At the DFT (r2SCAN) level, tetragonal WCo5Ga4 [P4/mmm] shows a relative change in magnetic moment per unit volumetric strain, (dM/M)/(dV/V) of 3.03 and a bulk modulus −V(∂P/∂V) of 179 GPa.

According to DFT (r2SCAN), trigonal Ba6Rh2Pd [P-31m] has a relative change in magnetic moment per unit volumetric strain, (dM/M)/(dV/V) of -0.38 and a bulk modulus −V(∂P/∂V) of 21.0 GPa.

At the DFT (r2SCAN) level, monoclinic Y2Mn2Ge2C [C2/m] shows a relative change in magnetic moment per unit volumetric strain, (dM/M)/(dV/V) of 1.13 and a bulk modulus −V(∂P/∂V) of 94.6 GPa.

According to DFT (r2SCAN), tetragonal MoNiPt2 [I4/mmm] has a relative change in magnetic moment per unit volumetric strain, (dM/M)/(dV/V) of 8.13 and a bulk modulus −V(∂P/∂V) of 278 GPa.

At the DFT (r2SCAN) level, tetragonal ZrMnPd6 [P4/mmm] shows a relative change in magnetic moment per unit volumetric strain, (dM/M)/(dV/V) of 0.16 and a bulk modulus −V(∂P/∂V) of 169 GPa.

According to DFT (r2SCAN), cubic MgTiNiIr [F-43m] has a relative change in magnetic moment per unit volumetric strain, (dM/M)/(dV/V) of 5.39 and a bulk modulus −V(∂P/∂V) of 170 GPa.

At the DFT (r2SCAN) level, cubic CoNiCuGa [F-43m] shows a relative change in magnetic moment per unit volumetric strain, (dM/M)/(dV/V) of 1.37 and a bulk modulus −V(∂P/∂V) of 167 GPa.

At the DFT (r2SCAN) level, tetragonal Co5Ga4Ge [P4/mmm] shows a relative change in magnetic moment per unit volumetric strain, (dM/M)/(dV/V) of 2.16 and a bulk modulus −V(∂P/∂V) of 180 GPa.

At the DFT (r2SCAN) level, Ti2VIn [P4/mmm] shows a relative change in magnetic moment per unit volumetric strain, (dM/M)/(dV/V) of 1.98 and a bulk modulus −V(∂P/∂V) of 112 GPa.

At the DFT (r2SCAN) level, LaYNi10 [Pmmm] shows a relative change in magnetic moment per unit volumetric strain, (dM/M)/(dV/V) of 1.44 and a bulk modulus −V(∂P/∂V) of 154 GPa.

At the DFT (r2SCAN) level, tetragonal NiPd3 [P4/mmm] shows a relative change in magnetic moment per unit volumetric strain, (dM/M)/(dV/V) of 0.27 and a bulk modulus −V(∂P/∂V) of 186 GPa.

At the DFT (r2SCAN) level, V6MnRu [Amm2] shows a relative change in magnetic moment per unit volumetric strain, (dM/M)/(dV/V) of 19.1 and a bulk modulus −V(∂P/∂V) of 159 GPa.

At the DFT (r2SCAN) level, tetragonal Sc5In2Al [I4/mmm] shows a relative change in magnetic moment per unit volumetric strain, (dM/M)/(dV/V) of 0.39 and a bulk modulus −V(∂P/∂V) of 69.4 GPa.

At the DFT (r2SCAN) level, monoclinic Mn2PdTe4 [C2/m] shows a relative change in magnetic moment per unit volumetric strain, (dM/M)/(dV/V) of 0.51 and a bulk modulus −V(∂P/∂V) of 54.7 GPa.

At the DFT (r2SCAN) level, tetragonal La3Y2Mg [P4/mmm] shows a relative change in magnetic moment per unit volumetric strain, (dM/M)/(dV/V) of 1.81 and a bulk modulus −V(∂P/∂V) of 31.4 GPa.

At the DFT (r2SCAN) level, tetragonal CaLa4Mg [P4/mmm] shows a relative change in magnetic moment per unit volumetric strain, (dM/M)/(dV/V) of 2.20 and a bulk modulus −V(∂P/∂V) of 23.2 GPa.